Simulation summary

- Na2Mn2GaO4F in R-3m: r2SCAN+U E_form -2.2 eV per atom
- Hf2TiC3 in Immm: PET-OMAD-S (machine-learned potential) E_form -0.9 eV per atom
- CdAlSbTe in Pca21: r2SCAN E_form -0.4 eV per atom
- LuInSe2 in R-3m: r2SCAN+rVV10 E_form -1.4 eV per atom
- BeMoF6 in R-3: r2SCAN+U E_form -2.9 eV per atom
- Zr3Rh3Sn2Si in P-62m: PBE E_form -0.7 eV per atom
- BaSnF6 in R-3: r2SCAN+rVV10 E_form -3.4 eV per atom
- LuRh2Sn in Fm-3m: r2SCAN E_form -0.9 eV per atom
- NbZrN2 in P4/nmm: SevenNet-0 (machine-learned potential) E_form -1.3 eV per atom
- BaPd3Zn2 in Cmmm: r2SCAN E_form -0.6 eV per atom
- LiTh2N3 in Immm: r2SCAN+rVV10 E_form -1.6 eV per atom
- LiSrBi in F-43m: HSE06 E_form -0.8 eV per atom
- wurtzite-derived Zn2SbN3: HSE06 E_form 0.1 eV per atom
- Y2NBr3 in C2/m: r2SCAN+D3 E_form -2.1 eV per atom
- Heusler Co2MnSb: r2SCAN E_form -0.2 eV per atom
- La2TeO6 in P-3m1: PBE E_form -2.4 eV per atom
- Li2PoO3 in P-1, no spin: r2SCAN E_form -1.6 eV per atom
- LiYF4 in I41/a: PBE E_form -3.8 eV per atom
- Li2PdPt in R-3m: r2SCAN E_form -0.5 eV per atom
- RbMoO3F in P2/m: LDA E_form -2.5 eV per atom
- NaAuS in P42/ncm: r2SCAN+rVV10 E_form -0.7 eV per atom
- Ca5Te3O14 in Cmce: r2SCAN E_form -2.3 eV per atom
- NaMo3Te3 in P63/m: r2SCAN E_form -0.5 eV per atom
- LiInI4 in R3: PBE E_form -0.8 eV per atom